DFT results

When Br1 H1 I1 La1 in R3m (under an applied pressure of 0.5 GPa) is calculated with SevenNet-l3i5+D3(BJ) (machine-learned potential), the lowest Γ-point phonon frequency excluding acoustic modes (imaginary reported as negative) is 70.32 cm-1.

When Ca3Si2O7 in Ima2 is calculated with DFT-r2SCAN, the elastic constant C11 is 134 GPa, the elastic constant C12 is 61.2 GPa, the elastic constant C13 is 60.8 GPa, the elastic constant C22 is 169 GPa, the elastic constant C23 is 64.4 GPa and the elastic constant C33 is 154 GPa.

We ran DFT-r2SCAN on O2 Sc2 Sr1 in P1 (NSP calculation) and found that its volume is 21 Å^3/atom.

We ran r2SCAN+rVV10 on FeOCl-type TiNBr (at T = 300 K) and found that its median v_g of heat-carrying phonons along the direction of lowest κ is 1.6 km/s and its median τ of heat-carrying phonons along the direction of lowest κ is 59 ps.

We ran r2SCAN+rVV10 on Br3 F2 I1 Tl6 in C2/m and found that its volume is 29 Å^3/atom.

We ran DFT-HSE06 on Tl3Co2PaO6 in C2/m and found that its calculated band gap is 1.1 eV.

We ran DFT-r2SCAN on NaCu4As2 in R-3m and found that its Fermi-level density of states is 0.28 per eV per atom.

When PaPtBe in P63/mmc is calculated with DFT-r2SCAN, the Fermi-level density of states is 0.75 per eV per atom.

We ran DFT-r2SCAN on Nb3AsSe3 in P63/m and found that its ρλ along the worst axis is 59.5 ×10⁻¹⁶ Ω m².

We ran DFT-r2SCAN on Ni1 Sn6 Y2 in Cmmm and found that its elastic constant C44 is 40.0 GPa, its elastic constant C55 is 59.8 GPa and its elastic constant C66 is 44.6 GPa.

When La2Be29Si4 in P321 is calculated with DFT-r2SCAN, the total magnetic moment per atom is 0.0 μ_B/atom.

We ran r2SCAN+U shifted to the HSE06 gap on Cl9 Cs3 Na2 U1 in P-3m1 and found that its direct-transition absorption onset at α = 1 × 10⁴ cm⁻¹ is 3.94 eV, its calculated onset energy in excess of the band gap E_g is 0.74 eV, its direct-transition absorption onset at α = 10 × 10⁴ cm⁻¹ is 5.74 eV, its 589 nm absorption coefficient due to k-conserving transitions is 0.00 per μm and its ideal solar cell efficiency for a 0.5 μm thick absorber with direct absorption only is 0.5 %.

When Cl6 Cs1 Na1 Ru1 in C2 is calculated with r2SCAN+rVV10, the E_f is -1.4 eV atom⁻¹.

We ran r2SCAN+U on Fe1 La4 Ni3 O12 in P-1 and found that its plasma energy ħω_p is 2.25 eV, its square root of the mean-square Fermi velocity is 4.56 ×10⁵ m/s, its interconnect figure of merit ρλ is 46.6 ×10⁻¹⁶ Ω m², its smallest principal plasma frequency is 1.71 eV, its maximum plasma energy ħω_p is 2.58 eV and its resistivity–mean free path product along the best axis is 38.3 ×10⁻¹⁶ Ω m².

We ran DFT-r2SCAN on Mn4 N12 O1 P6 in I-43m (at T = 300 K) and found that its wavenumber below which modes carry 50% of the heat in a polycrystal with 100 nm grains is 97 cm-1 and its wavenumber below which modes carry 90% of the heat in a polycrystal with 100 nm grains is 409 cm-1.

When H_i–O_P in 3C-GaP is calculated with DFT-r2SCAN, the metastable (2+/1+) CTL above the VBM is 0.42 eV and the metastable (1+/0) CTL above the VBM is 0.08 eV.